hexagonal Mg4Pt2GaGe (magnesium platinum gallium germanide) (P-6m2, #187) by DFT (r2SCAN) -> unit cell volume (8 atoms) 140.7 Å³
Pb2SSe (R-3m) by PET-OMat-S (machine-learned potential) -> cell volume V (hexagonal axes, 12 atoms) 342.2 Å³
tetragonal Mn-Pt-Ag compound Mn3Pt12Ag (P4/mmm, #123) by DFT (r2SCAN) -> unit cell volume (16 atoms) 241.9 Å³
tetragonal V-Fe-Al compound V2Fe7Al3 (I4/mmm, #139) by DFT-PBE -> conventional cell volume (24 atoms) 276.5 Å³
BaCaZn (P4/mmm) by PET-OMAD-S (machine-learned potential) -> volume of the conventional unit cell (Z = 2) 206.0 Å³
hexagonal In4Al2S9 (indium aluminum sulfide) (P63cm, #185) by r2SCAN+rVV10 -> cell volume V (Z = 2) 630.9 Å³
trigonal As3AlN3P (P3m1, #156) by DFT-PBEsol -> unit cell volume 134.6 Å³, number of formula units Z 1, volume per atom 16.82 Å³
gamma-TiCu (P4/nmm) by DFT-PBEsol -> unit cell volume (Z = 2) 55.28 Å³
D022 VAl3 (I4/mmm) by DFT-PBEsol -> unit cell volume (8 atoms) 115.2 Å³, volume per atom 14.40 Å³
SnC (Cm) by DFT (r2SCAN) -> unit cell volume 197.0 Å³, number of formula units Z 6
Y6Al3O2 (I4/mmm) by SevenNet-l3i5 (machine-learned potential) -> unit cell volume (22 atoms) 521.2 Å³, volume per atom 23.69 Å³
tetragonal Hf3GeO8 (I-42m, #121) by DFT-PBE -> volume of the conventional unit cell 266.4 Å³, number of formula units Z 2, volume per atom 11.10 Å³